Calculated properties

Q: What does DFT (PBE) give for Ge$_{4}$Te$_{3}$Se (space group #221)?
A: The unit cell volume is 207.6 Å³, the number of atoms in the cell is 8 and the volume per atom is 25.95 Å³.

Task: estimate the r2SCAN meta-GGA result for TmPd6Cu (space group Fm-3m).
Answer: unit cell volume 496.3 Å³ and number of atoms in the cell 32

Q: What does DFT (PBE) give for YMnO$_{4}$ (space group #141)?
A: The unit cell volume is 320.9 Å³ and the number of atoms in the cell is 24.

Task: estimate the DFT (PBEsol) result for Ag2HfS2Se (space group C2/m).
Answer: unit cell volume (Z = 4) 519.4 Å³

Task: estimate the r2SCAN meta-GGA result for CaScB$_{4}$ (space group #191).
Answer: unit cell volume (Z = 1) 66.47 Å³ and volume per atom 11.08 Å³

Q: What does DFT (PBE) give for GeS (space group #160)?
A: The unit cell volume (hexagonal axes) is 126.0 Å³, the number of atoms in the cell is 6 and the volume per atom is 20.99 Å³.

Task: estimate the MACE-MPA-0 (machine-learned potential) result for Sc$_{2}$InGaO$_{6}$ (space group #146).
Answer: unit cell volume (hexagonal axes, 30 atoms) 353.4 Å³

Task: estimate the SevenNet-l3i5 (machine-learned potential) result for TiVO$_{4}$ (space group #113).
Answer: unit cell volume 126.0 Å³ and number of atoms in the cell 12

Task: estimate the r2SCAN meta-GGA result for cubic diamond (C).
Answer: unit cell volume 45.12 Å³, number of atoms in the cell 8 and volume per atom 5.640 Å³

Q: What does DFT (PBEsol) give for ScYAl$_{2}$O$_{6}$ (space group #123)?
A: The unit cell volume (Z = 1) is 96.82 Å³ and the volume per atom is 9.682 Å³.

Task: estimate the r2SCAN meta-GGA result for CuCd2AlSe4 (space group I-4).
Answer: unit cell volume 399.0 Å³, number of formula units Z 2 and volume per atom 24.94 Å³

Task: estimate the PET-OMat-S (machine-learned potential) result for Co$_{2}$GeSi (space group #4).
Answer: unit cell volume 93.36 Å³ and number of formula units Z 2